Simulation summary

compound	symmetry	functional	result
Zn2BaSi2	I4/mmm	r2SCAN	mean linear thermal expansion at 300 K 15.4 ppm/K; fully quasi harmonic thermal expansion at 300 K 16.7 ppm/K; mean Gruneisen parameter at 300 K 1.60; thermal pressure at 300 K 3.0 MPa/K; zero point swelling 0.59 % of volume; volume at 300 K 20.76 Å³/atom
B4 magnesium selenide	-	r²SCAN+rVV10	mean linear thermal expansion at 300 K 5.3 ppm/K; mean linear thermal expansion from 300 to 1000 K 6.1 ppm/K; fully quasi harmonic thermal expansion at 300 K 5.5 ppm/K; mean Gruneisen parameter at 300 K 0.55; thermal pressure at 300 K 0.80 MPa/K; zero point swelling 0.49 % of volume